Computed values

[PBE] Ti2Cd in I4/mmm: volume of the conventional unit cell = 110.7 Å³, number of atoms in the cell = 6
[PBEsol] Pt2Bi3 in P63/mmc: volume of the conventional unit cell = 244.7 Å³, number of formula units Z = 2
[r²SCAN] Mn3Fe in P4/mmm: volume of the conventional unit cell = 52.32 Å³, number of atoms in the cell = 4
[r²SCAN] Ti3Ni4Ga2 in R-3m: volume of the conventional unit cell (hexagonal axes) = 369.4 Å³, number of atoms in the cell = 27, volume per atom = 13.68 Å³
[r²SCAN] L12 NiPt3 in Pm-3m (remark: not the ground state): volume of the conventional unit cell (Z = 1) = 57.30 Å³
[PBE] ordered K0.5Na0.5HS in Pm: volume of the conventional unit cell (6 atoms) = 130.0 Å³, volume per atom = 21.67 Å³
[MACE-MPA-0 (machine-learned potential)] LiLaNiSn in F-43m: volume of the conventional unit cell = 314.3 Å³, number of atoms in the cell = 16
[r²SCAN] Ca2In in Cmcm: volume of the conventional unit cell (Z = 4) = 396.4 Å³, volume per atom = 33.03 Å³
[BEEF-vdW] Mg4PtCu in I422: volume of the conventional unit cell = 226.0 Å³, number of atoms in the cell = 12
[PBEsol] Sc2ZnSiO6 in P-6m2: volume of the conventional unit cell (Z = 1) = 108.8 Å³
[LDA] CdZnO2 in P-4m2: volume of the conventional unit cell = 53.62 Å³, number of formula units Z = 1
[r²SCAN] Sb2O3 in R-3c: volume of the conventional unit cell (hexagonal axes, 30 atoms) = 670.5 Å³
[PBEsol] CaZn3In4N4 in I4mm: volume of the conventional unit cell (24 atoms) = 384.7 Å³
[r²SCAN] Sc2FePt in Fm-3m: volume of the conventional unit cell = 268.5 Å³, number of atoms in the cell = 16, volume per atom = 16.78 Å³
[PBE+D3] AlAsO4 in I-4: volume of the conventional unit cell = 188.8 Å³, number of atoms in the cell = 12
[rev-vdW-DF2] Nb5Te2 in I4/mmm: volume of the conventional unit cell (14 atoms) = 293.4 Å³